Computed values

VASP (mBJ) run on 5 µm of 3C-AlGaN2, doped to 1.8e16 cm⁻³ finished: electrical breakdown voltage = 1630 V, E_crit = 4.19 MV/cm, common logarithm of the tunnelling current at the onset of breakdown = -9.16 A/cm², hole ionization threshold = 5.30 eV
VASP (PBE) run on 0.95 µm of Ga2AsP, doped to 1e15 cm⁻³ finished: electrical breakdown voltage = 34.1 V, common logarithm of the tunnelling current at the onset of breakdown = -8.88 A/cm², electron drift velocity v_n at electrical breakdown = 0.625 10⁷ cm/s, field strength for a hole impact ionisation rate of 10⁴ per cm = 0.343 MV/cm